Calculated properties

r2SCAN + SOC run on VMg3I8 (R-3m, rhombohedral) finished: MCA constant = 0.0065 MJ/m³, E_MCA = 0.017 meV per magnetic atom
r2SCAN + SOC run on ordered Hf0.5Zr0.5Co (P4/mmm, tetragonal) finished: MCA constant = -0.46 MJ/m³, E_MCA = -0.094 meV per magnetic atom, total spin magnetisation (μ₀M_spin) = 0.34 T
r2SCAN + SOC run on PdMnAgO4 (Imma, orthorhombic) finished: MCA constant = 1.37 MJ/m³, E_MCA = 0.72 meV per magnetic atom
r2SCAN + SOC run on NiCo8Si4B2 (I-42m, tetragonal) finished: MCA constant = 0.30 MJ/m³, magnetic hardness parameter √(K/(μ₀M_s²)) = 1.16, theoretical limit of the magnetic energy product (BH)_max = 55 kJ/m³, total spin magnetisation (μ₀M_spin) = 0.53 T